DFT results

| crystal | space group | case | method | remark | result |
|---|---|---|---|---|---|
| Mo₂Al₃ | I4/mmm | - | PBEsol+DMFT | - | largest lasting moment of a d shell in the paramagnet 0.102 μB; largest instantaneous moment of a d shell 1.741 μB; mass enhancement of the quasiparticles 1.101 |
| WCo₂ | Immm | - | PBEsol+DMFT | - | largest lasting moment of a d shell in the paramagnet 0.308 μB; largest instantaneous moment of a d shell 1.476 μB; mass enhancement of the quasiparticles 1.524 |
| Ti2VO4 | Fdd2 | - | PBEsol+DMFT | - | largest lasting moment of a d shell in the paramagnet 1.600 μB; largest instantaneous moment of a d shell 2.183 μB; mass enhancement of the quasiparticles 4.123 |
| MoVS3Se | P3m1 | - | PBEsol+DMFT | - | largest lasting moment of a d shell in the paramagnet 0.557 μB; largest instantaneous moment of a d shell 1.851 μB |
| Mg4MnCd3S4Te4 | Cm | +4.5% uniaxial strain along [010] | PBEsol+DMFT | - | largest lasting moment of a d shell in the paramagnet 4.829 μB; largest instantaneous moment of a d shell 4.847 μB |
| VW₃Se₇Te | P3m1 | - | PBEsol+DMFT | - | largest lasting moment of a d shell in the paramagnet 0.673 μB; largest instantaneous moment of a d shell 1.945 μB; mass enhancement of the quasiparticles 1.620 |
| ZrNiGe | Pnma | under uniaxial strain of +2% in the [010] direction, other dimensions fixed | PBEsol+DMFT | - | largest lasting moment of a d shell in the paramagnet 0.055 μB; largest instantaneous moment of a d shell 1.015 μB; mass enhancement of the quasiparticles 1.187 |
| Ti₂WC₂ | R3m | - | PBEsol+DMFT | - | largest lasting moment of a d shell in the paramagnet 0.054 μB; largest instantaneous moment of a d shell 1.519 μB; mass enhancement of the quasiparticles 1.037 |
| Rb₂VF₄ | I4/mmm | - | PBEsol+DMFT | - | largest lasting moment of a d shell in the paramagnet 2.982 μB; largest instantaneous moment of a d shell 3.012 μB |
| Co₄Cu₃ | I4/mmm | - | PBEsol+DMFT | - | largest lasting moment of a d shell in the paramagnet 0.985 μB; largest instantaneous moment of a d shell 1.663 μB; mass enhancement of the quasiparticles 2.768 |
| Cr₂CoB₂ | P4/mbm | (101)-oriented surface, film thickness 6.5 Å | PBEsol+DMFT | - | largest lasting moment of a d shell in the paramagnet 3.948 μB; largest instantaneous moment of a d shell 4.105 μB |
| Ba2TiMnSe6 | P-3m1 | +2.25% biaxial strain in the (0001) plane | PBEsol+DMFT | not the ground state | largest lasting moment of a d shell in the paramagnet 3.141 μB; largest instantaneous moment of a d shell 3.380 μB |
| PtNi₂ | P-3m1 | - | PBEsol+DMFT | - | largest lasting moment of a d shell in the paramagnet 0.424 μB; largest instantaneous moment of a d shell 1.056 μB; mass enhancement of the quasiparticles 2.352 |
| Ba2Nb5O9 | P4/mmm | +1.5% biaxial strain in the (100) plane | PBEsol+DMFT | - | largest lasting moment of a d shell in the paramagnet 0.151 μB; largest instantaneous moment of a d shell 1.556 μB; mass enhancement of the quasiparticles 1.159 |
| NbGeO₄ | Cmmm | under biaxial strain of +1% in the (001) plane | PBEsol+DMFT | - | largest lasting moment of a d shell in the paramagnet 0.158 μB; largest instantaneous moment of a d shell 1.430 μB; mass enhancement of the quasiparticles 1.148 |
| LiFePb₂O₆ | R3 | - | PBEsol+DMFT | - | largest lasting moment of a d shell in the paramagnet 1.339 μB; largest instantaneous moment of a d shell 1.912 μB |
| Ir₂Rh | Immm | - | PBEsol+DMFT | - | largest lasting moment of a d shell in the paramagnet 0.087 μB; largest instantaneous moment of a d shell 1.280 μB |
| HfRuGe | P-6m2 | - | PBEsol+DMFT | - | largest lasting moment of a d shell in the paramagnet 0.043 μB; largest instantaneous moment of a d shell 1.473 μB; mass enhancement of the quasiparticles 1.059 |
| MnAl2TiO6 | R3 | +1% biaxial strain in the (0001) plane | PBEsol+DMFT | not the ground state | largest lasting moment of a d shell in the paramagnet 4.827 μB; largest instantaneous moment of a d shell 4.844 μB |
| Pd | Im-3m | - | PBEsol+DMFT | - | largest lasting moment of a d shell in the paramagnet 0.093 μB; largest instantaneous moment of a d shell 0.727 μB; mass enhancement of the quasiparticles 1.216 |
| Er₄Co₄B₃C | Fmmm | - | PBEsol+DMFT | - | largest lasting moment of a d shell in the paramagnet 0.767 μB; largest instantaneous moment of a d shell 1.541 μB; mass enhancement of the quasiparticles 2.594 |
| TaRhAu | I4mm | -3.6% biaxial strain in the (001) plane | PBEsol+DMFT | - | largest lasting moment of a d shell in the paramagnet 0.055 μB; largest instantaneous moment of a d shell 1.223 μB; mass enhancement of the quasiparticles 1.039 |
| ZrMnPt2 | I-4m2 | (100) surface, 5.9 Å film | PBEsol+DMFT | - | largest lasting moment of a d shell in the paramagnet 3.820 μB; largest instantaneous moment of a d shell 3.919 μB |
| TaPd₂Au | I4/mmm | - | PBEsol+DMFT | - | largest lasting moment of a d shell in the paramagnet 0.016 μB; largest instantaneous moment of a d shell 0.771 μB; mass enhancement of the quasiparticles 1.010 |